First-principles data

When Sb incorporated on the S sublattice (site 2 of 3) in Y3CuSiS7 [P63] (1 in every 14 substituted) is calculated with PBEsol (remark: doubtful), the net spin magnetization integrated over the cell is 0.377 μB and the maximum atom-resolved spin moment is 0.072 μB.

When Mg2Zr3Pd3 [P63/mcm] is calculated with r2SCAN, the ρ (I ∥ a) at 300 K is 160 uOhm cm and the resistivity ρc at T = 300 K is 83 uOhm cm.

We ran r2SCAN shifted to the HSE06 gap on La2CuInS5 [Cmc21] and found that its long-wavelength limit of the optical refractive index n∞ is 2.87, its high-frequency dielectric constant ε∞ is 8.21, its real refractive index (589 nm) is 3.23, its zero-frequency electronic birefringence Δn(0) is 0.156, its birefringence Δn at 589 nm is 0.397 and its direct optical absorption onset E_onset at 1 μm⁻¹ is 1.55 eV.

We ran r2SCAN on thortveitite-type zinc diphosphate and found that its formation enthalpy is -2.18 eV per atom. As measured, Zn2P2O7 (C2/c) has a formation enthalpy of -600 kcal/mol (single crystal, 298.15 K).

We ran r2SCAN on In2SiO5 [Pnnm] and found that its maximum polar-mode LO frequency ωLO is 970 1/cm.

We ran r2SCAN on TiCo [Pm-3m] (-1.2% uniaxial strain along [111]) and found that its calculated electronic band gap is 0.00 eV. In the lab, unstrained TiCo (Pm-3m) shows a band gap of 0 eV (a metal, no gap).

When C15 Laves phase CeMg2 [Fd-3m] is calculated with r2SCAN, the intraband plasma frequency is 2.73 eV, the vF,rms is 2.88 ×10⁵ m/s and the product of electrical resistivity ρ and carrier mean free path λ is 21.0 ×10⁻¹⁶ Ω m².

When La3Mn2Si2N3 [I4/mmm] is calculated with r2SCAN, the n(La 5d) per atom summed over filled states is 1.6, the EF-referenced center of mass of the occupied La 5d partial DOS is -2.70 eV, the n(La 4f) per atom summed over filled states is 0.2, the EF-referenced center of mass of the occupied La 4f partial DOS is -2.13 eV, the n(Mn 3d) per atom summed over filled states is 5.8 and the EF-referenced center of mass of the occupied Mn 3d partial DOS is -2.30 eV.

When PdPtAgZn [P4mm] is calculated with r2SCAN, the average net Bader charge per Pd atom is -0.29 e, the average net Bader charge per Pt atom is -0.49 e, the average net Bader charge per Ag atom is 0.17 e and the average net Bader charge per Zn atom is 0.61 e.

When Li4Fe3V3W2O16 [P1] is calculated with r2SCAN+U, the E_hull is 43 meV per atom and the calculated density is 5.48 g/cm3.

When SrNi2Ga5 [Immm] is calculated with r2SCAN, the average atomic basin volume of strontium from Bader analysis is 18.6 Å³, the average atomic basin volume of nickel from Bader analysis is 15.6 Å³ and the average atomic basin volume of gallium from Bader analysis is 17.5 Å³.

We ran r2SCAN on Ga2SbS4 [P4/nnc] and found that its calculated min. direct gap (incl. SOC) is 2.54 eV.

We ran r2SCAN on Ag4Zn2Al [Cmmm] and found that its principal component of the electric field gradient at the zinc site is 0.35 ×10²¹ V/m², its zinc electric field gradient (EFG) asymmetry parameter is 0.83, its magnitude of e²qQ/h at the Zn site is 1.02 MHz, its highest-frequency Zn NQR line is 0.277 MHz, its principal component of the electric field gradient at the aluminum site is 1.36 ×10²¹ V/m² and its aluminum electric field gradient (EFG) asymmetry parameter is 0.27.

When Ag2InBS4 [I-4] is calculated with HSE06, the calculated electronic band gap is 2.15 eV.

We ran HSE06 on Ag5In [P4/mmm] and found that its minimum optical phonon frequency ω_min at the Γ point (imaginary modes negative) is 61.53 1/cm.

We ran r2SCAN+rVV10 on MgIn6Cl8 [R-3] and found that its effective mass of electrons is 1.50 m₀.

We ran r2SCAN on γ-phosphorus(V) nitride [Imm2] and found that its E_hull is 88 meV per atom, its energy of cohesion is 4.60 eV per atom and its calculated density is 3.61 g/cm3. Measurements on P3N5 (Imm2) find a density of 3.65 g/cm³ (γ).

We ran r2SCAN on Ca2RhPtSn4 [Amm2] and found that its stiffness coefficient c11 is 105 GPa, its stiffness coefficient c12 is 83.9 GPa, its stiffness coefficient c13 is 41.1 GPa, its stiffness coefficient c22 is 141 GPa, its stiffness coefficient c23 is 42.1 GPa and its stiffness coefficient c33 is 102 GPa.

We ran r2SCAN+U on TlBa2Cr2F11 [I4/mmm] and found that its principal component of the electric field gradient at the thallium site is -3.19 ×10²¹ V/m², its thallium electric field gradient (EFG) asymmetry parameter is 0.00, its principal component of the electric field gradient at the barium site is -3.13 ×10²¹ V/m², its barium electric field gradient (EFG) asymmetry parameter is 0.00, its magnitude of e²qQ/h at the Ba site is 17.8 MHz and its highest-frequency Ba NQR line is 8.92 MHz.

We ran HSE06 + SOC on holes in HfSiTe [P4/nmm] and found that its Seebeck coefficient at 600 K and a carrier concentration of 1e+18 cm⁻³ is -4 uV/K, its Seebeck coefficient at 600 K and a carrier concentration of 1e+19 cm⁻³ is -4 uV/K, its Seebeck coefficient at 600 K and a carrier concentration of 1e+20 cm⁻³ is -4 uV/K and its Seebeck coefficient at 600 K and a carrier concentration of 1e+21 cm⁻³ is -6 uV/K.

When Eu2SI2 [R-3m] is calculated with r2SCAN+rVV10, the mean energy of the filled iodine 5p states measured from the valence band edge is -3.60 eV.

We ran r2SCAN on niobium diphosphide [C2/m] and found that its stiffness coefficient c46 is 22.6 GPa.

When Bi2ZnF11 [Ibam] is calculated with r2SCAN, the Bi 6s projected DOS at the Fermi level (states/eV per Bi atom) is 0.30, the Bi 6p projected DOS at the Fermi level (states/eV per Bi atom) is 0.021, the Zn 3d projected DOS at the Fermi level (states/eV per Zn atom) is 0.027 and the F 2p projected DOS at the Fermi level (states/eV per F atom) is 0.096.

When Fddd TiSi2(010) on P42/nmc ZrO2(001) is calculated with r2SCAN+rVV10, the minimum interfacial distance is 1.72 Å and the potential step due to the interface dipole is 0.48 eV.

We ran r2SCAN-L on MgYZn2Ga [I-4m2] and found that its average volume per atom is 19.1 Å^3/atom.

We ran r2SCAN with HSE06 band edges on Li on Mg's site in MgHfN2 [I41/amd] and found that its acceptor level (0/-1) above Ev is 0.01 eV and its acceptor level (0/-1) below Ec is 1.78 eV.

We ran PBEsol on KAuO2 [Cmcm] (-1.5% biaxial strain in the (001) plane) (remark: without LO-TO splitting) and found that its highest optical phonon frequency at Γ is 610 1/cm.

When MgAl2Te4 [Pna21] is calculated with r2SCAN+rVV10, the net spin moment is 0.00 μ_B/atom.

We ran HSEsol on wurtzite gallium(III) antimonide [P63mc] and found that its formation enthalpy is -0.22 eV per atom. In experiments on GaSb (F-43m), the formation enthalpy is -41.8 kJ/mol (298 K).

We ran r2SCAN+rVV10 on VW2Te2Se4 [P3m1] and found that its magnitude of the V spin magnetic moment with spin-orbit coupling is 1.04 μB and its net spin moment with SOC is 1.00 μB per formula unit.

We ran PBEsol on Ga2AsSb [Pmm2] and found that its Debye characteristic temperature from elastic data is 285.7 K.

We ran r2SCAN on Ba2MgAu6Si [R-3m] and found that its magnitude of e²qQ/h at the Mg site is 12.4 MHz, its highest-frequency Mg NQR line is 3.73 MHz, its principal component of the electric field gradient at the silicon site is 1.80 ×10²¹ V/m² and its silicon electric field gradient (EFG) asymmetry parameter is 0.00.